{"compound": "Pd(111)/Y₂SiO₅(1̄11) interface", "method": "r2SCAN+rVV10", "remark": "this method failed a lab check: a work of adhesion's change between two substrates", "work of separation [J m⁻²]": 1.20, "work of adhesion (lesser of the work of separation and twice the metal surface energy) [J m⁻²]": 1.20, "θ_c [°]": 112}
{"compound": "Fm3̄m Ag(111)/I4/mcm Nb₅Si₃(110) stack", "method": "r2SCAN+rVV10", "work of separation [J m⁻²]": 2.72, "minimum interfacial distance [Å]": 2.62, "contact potential difference Φ(film) − Φ(substrate) [eV]": 0.431}
{"compound": "Fm3̄m LiBr(100)/I4/mmm BaO₂(001) stack", "method": "r2SCAN+rVV10", "work of separation [J m⁻²]": 0.623, "minimum interfacial distance [Å]": 2.10, "potential step due to the interface dipole [eV]": 1.91}
{"compound": "Fm3̄m Ca(100)/Im3̄ IrP₃(100) stack", "method": "r2SCAN+rVV10", "remark": "this method failed a lab check: work of separation", "work of separation [J m⁻²]": 2.87}
{"compound": "Pm3̄m LiTl(110)/C2/m NbTe₂(201̄) stack", "method": "r2SCAN+rVV10", "work of separation [J m⁻²]": 0.83, "minimum interfacial distance [Å]": 2.71, "contact potential difference Φ(film) − Φ(substrate) [eV]": -1.26}
{"compound": "Pnma IrGe(001)/C2/c GdNbO₄(010) stack", "method": "r2SCAN+rVV10", "remark": "this method failed a lab check: work of separation", "work of separation [J m⁻²]": 0.70}
{"compound": "Sb(0001)/anatase-type TiO₂(101) interface", "method": "r2SCAN+rVV10", "remark": "this method failed a lab check: a work of adhesion's change between two substrates", "work of separation [J m⁻²]": 0.34, "work of adhesion (lesser of the work of separation and twice the metal surface energy) [J m⁻²]": 0.34, "θ_c [°]": 83}
{"compound": "I4̄2d AgInTe₂(001)/F4̄3m CdTe(100) stack, coincidence cell 2", "method": "r2SCAN+rVV10", "work of separation [J m⁻²]": 1.37, "minimum interfacial distance [Å]": 2.79, "potential step due to the interface dipole [eV]": -0.134}
{"compound": "F4̄3m ZnS(110)/Immm CsS(011) stack", "method": "r2SCAN+rVV10", "work of separation [J m⁻²]": 0.204, "minimum interfacial distance [Å]": 3.55, "potential step due to the interface dipole [eV]": 0.762}
{"compound": "Immm LiC(112)/Fm3̄m LiCl(100) stack, coincidence cell 2", "method": "r2SCAN+rVV10", "work of separation [J m⁻²]": 0.289, "minimum interfacial distance [Å]": 2.23, "potential step due to the interface dipole [eV]": 0.220}
{"compound": "P2₁/c Ba₃As₁₄(010)/Pbam Bi₂Al₄O₉(100) stack", "method": "r2SCAN+rVV10", "work of separation [J m⁻²]": 0.256, "minimum interfacial distance [Å]": 1.89, "potential step due to the interface dipole [eV]": 0.802}
{"compound": "P6₃/mmc Ti(101̄1)/R3̄m MgB₉N(0001) stack", "method": "r2SCAN+rVV10", "remark": "this method failed a lab check: work of separation", "work of separation [J m⁻²]": 4.20}
{"compound": "R3̄m PtCoO₂(112̄0)/C2/c Y₂SiO₅(101̄) stack", "method": "r2SCAN+rVV10", "remark": "this method failed a lab check: work of separation", "work of separation [J m⁻²]": 1.49}
{"compound": "Fm-3m ZrN(100) on Pm-3m Po(100)", "method": "r2SCAN+rVV10", "work of separation [J m⁻²]": 1.65, "minimum interfacial distance [Å]": 3.08, "contact potential difference Φ(film) − Φ(substrate) [eV]": -2.26}
{"compound": "R3m InSe(0001)/Cmcm CaSO₄(100) stack", "method": "r2SCAN+rVV10", "work of separation [J m⁻²]": 0.23, "minimum interfacial distance [Å]": 3.14, "potential step due to the interface dipole [eV]": -0.05}
{"compound": "Fd-3m Si(100) on Pna21 BiInO3(110)", "method": "r2SCAN+rVV10", "work of separation [J m⁻²]": 1.51, "minimum interfacial distance [Å]": 1.61, "potential step due to the interface dipole [eV]": 0.65}
{"compound": "Fm3̄m PbTe(100)/Fm3̄m GeTe(100) stack", "method": "r2SCAN+rVV10", "work of separation [J m⁻²]": 0.43, "minimum interfacial distance [Å]": 2.99}
{"compound": "C2/m Gd3BiO3(20-1) on R3m InSe(0001)", "method": "r2SCAN+rVV10", "work of separation [J m⁻²]": 0.93, "minimum interfacial distance [Å]": 2.68, "potential step due to the interface dipole [eV]": -0.69}
{"compound": "Pm-3m Ni3Si(100) on P-31m CdAs2O6(10-10), fit 2", "method": "r2SCAN+rVV10", "remark": "this method failed a lab check: work of separation", "work of separation [J m⁻²]": 3.30}
{"compound": "C2/m Nb6C5(110) on I4/mmm BaO2(110)", "method": "r2SCAN+rVV10", "remark": "this method failed a lab check: work of separation", "work of separation [J m⁻²]": 4.03}
{"compound": "P3̄m1 La₂O₃(011̄1)/Fd3̄m Ge(111) stack, coincidence cell 2", "method": "r2SCAN+rVV10", "work of separation [J m⁻²]": 1.49, "minimum interfacial distance [Å]": 1.86, "potential step due to the interface dipole [eV]": -2.37}
{"compound": "I-42d CdSiAs2(110) on P21/c NdS2(100)", "method": "r2SCAN+rVV10", "work of separation [J m⁻²]": 0.593, "minimum interfacial distance [Å]": 2.32, "potential step due to the interface dipole [eV]": 0.0918}
{"compound": "Cmcm Gd3NbO7(100) on I-42d CuAlS2(110), fit 2", "method": "r2SCAN+rVV10", "work of separation [J m⁻²]": 1.66, "minimum interfacial distance [Å]": 1.72, "potential step due to the interface dipole [eV]": -3.17}
{"compound": "Fm-3m NiSi2(111) on P63/mmc Lu(10-11)", "method": "r2SCAN+rVV10", "work of separation [J m⁻²]": 3.44, "minimum interfacial distance [Å]": 2.62, "contact potential difference Φ(film) − Φ(substrate) [eV]": 1.26}